GW (G₀W₀@r²SCAN) run on Mg2AsP7 in P1 finished: median energy of the optical transitions = 5.327 eV
HSE run on diamond cubic Si in Fd-3m, (S_Si + Ni_i) complex finished: transition level above valence band (+2/+1) = 0.49 eV, transition level below conduction band (+2/+1) = 0.65 eV, transition level above valence band (+1/0) = 0.53 eV, transition level below conduction band (+1/0) = 0.61 eV
r²SCAN run on Y3RhIr2InSn2 in Amm2 finished: states at the Fermi level per eV per atom of its element (Sn 5p) = 0.62
r²SCAN run on monoclinic HfO2, (S_O + W_Hf) complex (remark: S_O–W_Hf(+8) may not be converged; the host may rearrange around S_O–W_Hf(+8); a level of S_O–W_Hf may be missing) finished: metastable transition level above valence band (+8/+7) = 0.37 eV
r²SCAN run on FePd2Se2 in Ibam, dilute Ni impurity (remark: it replaces Fe) finished: heat of solution at saturation = -0.15 eV, change of volume = -3.5 Å³ per solute atom, solute moment = 0.2 μB
r²SCAN run on Cu3NiCr8S16 in R3m finished: site moments (Ni) = -1.23 μB
r²SCAN+rVV10 run on C14H18F2N6O6 in P-1 finished: gap slope with pressure = -33.3 meV/GPa, computed gap slope with log volume = 0.48 eV, computed least direct gap slope with log volume = 0.51 eV, hydrostatic bulk modulus = 14.5 GPa
r²SCAN run on Na2SrHfS4 in P2/m finished: distance to the next valence band = 0.18 eV
r²SCAN+rVV10 with HSE06 band edges run on C49 ZrSi2(021)/cubic La2O3(110) Schottky contact (remark: this method failed a lab check: a barrier's change between two metals on one substrate) finished: electron barrier = 1.54 eV, hole barrier = 3.37 eV
r²SCAN run on Pd7Zn in Fm-3m finished: electrons per atom (filled shells, Pd 4d) = 9.3, band centre from the Fermi level (filled shells, Pd 4d) = -2.61 eV, electrons per atom (filled shells, Zn 3d) = 10, band centre from the Fermi level (filled shells, Zn 3d) = -7.00 eV
r²SCAN run on MgV2O6 in P2_1 finished: electron mass (along a) = 1.2 m_e, electron mass (along b) = 1.4 m_e
BEEF-vdW run on VMn2Se3 in Pm, neutral Mn_i center, 24-atom cell, from the pure elements (remark: doubtful: it includes the strain energy of another functional's geometry) finished: formation energy = 0.69 eV